Calculated properties

Compound	Symmetry	System	measured	Method	Remark	Result
CsAuUS3	Cmcm	-	-	r2SCAN+rVV10	-	hole effective mass along the a axis 3.0 mₑ; hole effective mass along the c axis 5.1 mₑ
ordered GaAs$_{0.25}$P$_{0.75}$	No. 215	(110)-oriented surface, Ga$_{2}$P$_{2}$-terminated, with Ga$_{2}$AsP beneath, from the bulk band edges	-	HSE06	-	surface ionization potential (IP) 5.61 eV
TiCaRbCl$_{6}$	No. 15	-	-	r2SCAN+U+rVV10	-	spontaneous magnetization 0.042 T
AlBaSbS$_{4}$	No. 11	-	-	r2SCAN+rVV10	-	B/G 2.05; longitudinal sound velocity 3.15 km s⁻¹; S-wave velocity V$_{S}$ 1.71 km s⁻¹; mean sound speed 1.91 km s⁻¹; Debye temperature θ$_{D}$ 190 K; κ$_{ph}$,min 0.41 W/m-K
BiTeS	No. 12	-	-	HSE06	-	calculated band gap 0.09 eV
Co$_{2}$CaGeAs	No. 107	-	-	r2SCAN	-	atomic volume 16.1 Å3/atom
LiCsH$_{4}$N$_{2}$	No. 6	-	-	PBEsol	-	lowest optical phonon frequency at Γ (imaginary shown as negative) -438.9 cm-1; average ε$_{∞}$ 2.957; directionally averaged long-wavelength refractive index 1.720
InNaK$_{2}$Sb$_{2}$	No. 72	-	-	r2SCAN	-	total magnetic moment per atom 0.00 μB/atom
WPtCl$_{6}$	No. 2	-	-	HSE06+D3	-	atomic volume 22.4 Å3/atom
HgCd$_{2}$SSe$_{2}$	No. 36	-	-	HSE06	-	calculated band gap 1.17 eV
SnGaTi	No. 123	-	-	r2SCAN	-	crystal density 6.46 g/cm3; formation energy ΔE$_{cp}$ relative to the most competing phases 83 meV atom⁻¹; cohesive energy E$_{c}$ 3.89 eV atom⁻¹; DOS at the Fermi level 0.52 per eV per atom
Ag(110) contact on Cu$_{3}$NbS$_{4}$(110), lattice match 3	-	-	-	r2SCAN+rVV10 with HSE06 band edges	this method failed a lab check: a barrier's change between two metals on one substrate	electron injection barrier 1.06 eV; hole injection barrier 1.52 eV
amorphous C$_{57}$H$_{43}$ (mass density 1.825 g cm⁻³)	-	-	-	r2SCAN+rVV10	a learned potential made the glass; this method failed its lab check; its conductivities tend to be low	thermal conductivity (Allen-Feldman, 300 K) 0.970 W/m-K; thermal diffusivity coefficient at 300 K 0.525 mm²/s
α-tellurium dioxide	-	-	refractive index = 2.26 (at 633 nm)	optPBE-vdW	-	optical absorption threshold at 10 per micron 3.511 eV; R at 589 nm 18.23 %; refractive index at a wavelength of 589 nm 2.490; optical extinction coefficient at a wavelength of 589 nm 0.000; refractive index at a wavelength of 193 nm 2.024; optical extinction coefficient at a wavelength of 193 nm 1.232
wolframite-type manganese molybdate	-	-	-	B3LYP	-	high-frequency dielectric constant ε$_{∞}$ 5.36
Mn5Pd6Cu	Immm	-	-	r2SCAN	-	E$_{form}$ -0.50 eV atom⁻¹
SrTb2Fe2O7	P42/mnm	-	-	HSE06	4f levels left out	calculated band gap 3.82 eV
MoY$_{6}$O$_{12}$	No. 148	-	-	r2SCAN	-	vib. free energy (50 K) 62 meV atom⁻¹; vib. free energy (100 K) 61 meV atom⁻¹; vib. free energy (200 K) 52 meV atom⁻¹; vib. free energy (298 K) 35 meV atom⁻¹; vib. free energy (600 K) -54 meV atom⁻¹; vib. free energy (1000 K) -227 meV atom⁻¹
C$_{24}$H$_{34}$Cl$_{2}$N$_{4}$NiO$_{4}$P$_{2}$S$_{4}$	No. 2	-	-	r2SCAN+rVV10	-	minimum N–H interatomic distance 1.02 Å; minimum H–C interatomic distance 1.08 Å; minimum N–C interatomic distance 1.32 Å; minimum C–C interatomic distance 1.39 Å; minimum C–O interatomic distance 1.45 Å; minimum P–O interatomic distance 1.58 Å
AlFeCoO$_{4}$	No. 76	-	AlFeCoO4 (Fd-3m): Curie temperature = 420 K	r2SCAN	-	Curie temperature (Tc) 318 K; T$_{MFA}$ 502 K; paramagnetic Curie–Weiss temperature -461 K; spin wave (SW) bandwidth W$_{SW}$ 126 meV
In$_{4}$IrRuLa$_{2}$	No. 38	-	-	r2SCAN	-	volume-normalized absorption cross section of a small nanosphere in water (400–700 nm) 13 μm²/μm³; volume-normalized absorption cross section of a small nanosphere in water (700–1350 nm) 5.8 μm²/μm³
Ga$_{5}$Ru$_{2}$Sr	No. 71	under +4.5% shear between [010] and [100]	-	PBEsol+DMFT	-	maximum long-time d-shell magnetic moment in the paramagnetic phase 0.095 μB; max. d-shell μ$_{inst}$ 1.431 μB; mass enhancement m*/m 1.092
Mg3Zn3S2Se4	Cm	+2% uniaxial strain along [010]	-	MACE-MPA-0 (machine-learned potential)	-	lowest optical phonon frequency at Γ (imaginary shown as negative) 51.85 cm-1
IrRh$_{5}$V$_{6}$	No. 12	-	-	r2SCAN	-	partial DOS of V 3d states at E$_{F}$ per eV and V atom 0.69; partial DOS of Rh 4d states at E$_{F}$ per eV and Rh atom 0.24; partial DOS of Ir 5d states at E$_{F}$ per eV and Ir atom 0.19